First-principles data

Q: What does DFT (r2SCAN) give for W₂O₃(PO₄)₂ [Pnnm, orthorhombic]?
A: The energy offset between the first and second valence bands is 0.00 eV.

Task: estimate the r2SCAN+rVV10 result for Ba₂Hf₃S₈ [C2/m, monoclinic].
Answer: energy offset between the first and second valence bands 0.04 eV

Q: What does DFT (r2SCAN) give for K₄OF₂ [Pbam, orthorhombic]?
A: The energy offset between the first and second valence bands is 0.00 eV.

Task: estimate the r2SCAN+rVV10 result for Rb₂GaAs₂ [P2₁/c, monoclinic].
Answer: energy offset between the first and second valence bands 0.00 eV

Q: What does DFT (r2SCAN) give for Ac₂P₃N₇ [C2/c, monoclinic]?
A: The energy offset between the first and second valence bands is 0.00 eV.

Task: estimate the DFT (r2SCAN) result for CaGa2S4 [Fddd].
Answer: energy offset between the first and second valence bands 0.00 eV

Q: What does r2SCAN+rVV10 give for Rb₃NdAc₂S₆ [C2/m, monoclinic]?
A: The energy offset between the first and second valence bands is 0.00 eV.

Q: What does DFT (r2SCAN) give for CsNa(NH2)2 [P3221]?
A: The energy offset between the first and second valence bands is 0.00 eV.